We ran r²SCAN on CoAs2O6 (space group P-31m) and found that its volume of the unit cell is 88.83 Å³, its number of formula units Z is 1 and its volume per atom is 9.870 Å³.
When BaIn3Ni (space group #107) is calculated with r²SCAN, the cell volume (Z = 2) is 258.2 Å³ and the volume per atom is 25.82 Å³.
When Co5CuPt (space group #107) is calculated with EAM (force field), the volume of the conventional unit cell is 164.2 Å³, the number of atoms in the cell is 14 and the volume per atom is 11.73 Å³.
When rock-salt CaTe (space group Fm-3m) is calculated with PBE+D3(BJ), the unit cell volume (Z = 4) is 249.3 Å³.
When bcc Cr is calculated with MEAM (force field), the cell volume is 23.91 Å³ and the number of atoms in the cell is 2.
When Br3ClSb4Se4 (space group #8) is calculated with PET-MAD-S 1.6+D3(BJ) (machine-learned potential), the cell volume is 698.6 Å³ and the number of formula units Z is 2.
We ran optB86b-vdW on SSeZn2 (space group #122) and found that its unit-cell volume is 341.5 Å³ and its number of atoms in the cell is 16.
When BiInSn (space group #216) is calculated with r2SCAN+rVV10+SOC, the cell volume is 399.6 Å³ and the number of atoms in the cell is 12.
When S4SnTi (space group #156) is calculated with r2SCAN+D3(BJ), the volume of the unit cell is 127.8 Å³ and the number of atoms in the cell is 6.
When MgSeTe4Zn4 (space group #82) is calculated with GGA-PBEsol, the unit cell volume is 553.8 Å³ and the number of atoms in the cell is 20.
We ran LDA+U on AsLu2O8V (space group #119) and found that its cell volume is 292.8 Å³, its number of formula units Z is 2 and its volume per atom is 12.20 Å³.
When BiCa2NbO6 (space group #38) is calculated with AM05, the unit cell volume (20 atoms) is 423.4 Å³ and the volume per atom is 21.17 Å³.